Calculated properties

When eldfellite-type NaV(SO4)2 is calculated with r²SCAN+U, the elastic constant (C11) is 94.4 GPa, the elastic constant (C12) is 37.6 GPa, the elastic constant (C13) is 13.2 GPa, the elastic constant (C22) is 186 GPa, the elastic constant (C23) is 28.5 GPa and the elastic constant (C33) is 46.8 GPa.